* rhombohedral Sb: PBEsol (remark: doubtful) isotropically averaged Drude plasma energy 2.457 eV, intraband plasma energy for polarisation parallel to the basal plane 2.656 eV, ρ × λ (directional average) 73.12 10⁻¹⁶ Ω m², in-plane ρ_0 × λ (⊥ c) 65.58 10⁻¹⁶ Ω m²